Simulation summary

r2SCAN+DMFT at 600 K with a fixed double counting, paramagnetic run on tetragonal intermetallic Ni2Pd4Cu3 (I4/mmm, no. 139), double counting: fixed, bands: r2scan, kelvin: 600 finished: gap in the paramagnetic DMFT spectral function = 0.0 eV
r2SCAN+DMFT at 600 K with a fixed double counting, paramagnetic run on rhombohedral iron cobalt silicide Fe6CoSi (R-3m, no. 166), double counting: fixed, kelvin: 600 finished: gap in the paramagnetic DMFT spectral function = 0.0 eV, largest long-lived local moment along one axis in paramagnetic DMFT = 2.22 Bohr magnetons, largest equal-time local moment ⟨m_z²⟩^(1/2) from dynamical mean-field theory (DMFT) = 2.55 Bohr magnetons